First-principles data

P-phase MoCu2S4 by r2SCAN+rVV10 -> heat capacity Cv at 50 K 39.9 J/(mol K), heat capacity Cv at 100 K 86.1 J/(mol K), heat capacity Cv at 200 K 135.1 J/(mol K), heat capacity Cv at 298 K 154.0 J/(mol K), heat capacity Cv at 600 K 168.7 J/(mol K), heat capacity Cv at 1000 K 172.2 J/(mol K)
MgAl2O4 in Cmcm by r²SCAN -> heat capacity Cv at 50 K 4.2 J/(mol K), heat capacity Cv at 100 K 25.2 J/(mol K), heat capacity Cv at 200 K 80.5 J/(mol K), heat capacity Cv at 298 K 116.9 J/(mol K), heat capacity Cv at 600 K 156.1 J/(mol K), heat capacity Cv at 1000 K 167.3 J/(mol K) [experiment: MgAl2O4 (spinel, Fd-3m): heat capacity = 113 J/(mol K)]